HSE06 predicts that Rh2Cu3 in I4/mmm (remark: doubtful) has a volume of 12.9 Å³ per atom.
GGA-PBEsol predicts that Sc2InAlGaN5 in Cm has a volume of 10.6 Å³ per atom.
r²SCAN gives Zn5Se2Te3 in Imm2 a volume of 26.1 Å³ per atom.
r²SCAN gives Mg2MnRh5B2 in P4/mbm a volume of 12.8 Å³ per atom.